Calculated properties

r2SCAN gives tetragonal FeB (space group I4₁/amd) a conventional cell volume of 130.6 Å³ and a number of atoms in the cell of 16.
MACE-MPA-0 (machine-learned potential) gives tetragonal Ga₂Al₂AsSb₃ (space group P-4m2) a cell volume of 226.2 Å³ and a number of atoms in the cell of 8.
PBEsol predicts that orthorhombic Mn₆Co₅Ga (space group Cmmm) has a volume of the conventional unit cell (24 atoms) of 275.2 Å³ and a volume per atom of 11.46 Å³.
PBEsol gives Nd2O3 (space group P-3m1) a volume of the unit cell (Z = 1) of 72.22 Å³.
r²SCAN+SOC gives orthorhombic MgHfZnGa (space group Pmmm) a cell volume V of 69.22 Å³, a number of atoms in the cell of 4 and a volume per atom of 17.30 Å³.
r2SCAN gives tetragonal Re₂AgGa (space group P4/mmm) a volume of the unit cell of 59.79 Å³ and a number of formula units Z of 1.
HSE06 predicts that monoclinic CuZnGaSe₃ (space group Cm) has a cell volume (12 atoms) of 270.5 Å³ and a volume per atom of 22.54 Å³.
MACE-MPA-0 (machine-learned potential) predicts that orthorhombic Ru₂PtCuAl₄ (space group C222) has a volume of the conventional unit cell of 224.2 Å³ and a number of formula units Z of 2.
MACE-MPA-0+D3(BJ) (machine-learned potential) predicts that orthorhombic SbTaO₄ (space group Pnc2) has a conventional cell volume (12 atoms) of 163.0 Å³.
r²SCAN+D4 predicts that orthorhombic KRbAsOF₅ (space group Imm2) has a unit cell volume of 291.2 Å³ and a number of atoms in the cell of 18.
WC predicts that orthorhombic SrSe₂ (space group Pnnm) has a unit cell volume of 195.3 Å³, a number of formula units Z of 2 and a volume per atom of 32.55 Å³.
r2SCAN predicts that RuPt2Al3 (space group P-3m1) has a volume of the conventional unit cell (Z = 1) of 83.40 Å³ and a volume per atom of 13.90 Å³.
LDA predicts that rhombohedral SnPbSSe (space group R3m) has a unit cell volume (hexagonal axes, 12 atoms) of 300.4 Å³ and a volume per atom of 25.04 Å³.
WC gives tetragonal Y₄InZn (space group P4/mmm) a volume of the unit cell of 157.3 Å³, a number of atoms in the cell of 6 and a volume per atom of 26.22 Å³.
SevenNet-0 (machine-learned potential) gives rhombohedral In₂NP (space group R3m) a unit cell volume (hexagonal axes, Z = 3) of 249.8 Å³ and a volume per atom of 20.82 Å³.
r2SCAN predicts that tetragonal Ba₄Hf₃Se₁₀ (space group I4/mmm) has a volume of the conventional unit cell of 1006 Å³ and a number of formula units Z of 2.